Computed values

Compound, Space group, Functional, Formation energy [eV/atom]
AuBaGaSr, R3m, hybrid DFT (HSE06), -0.53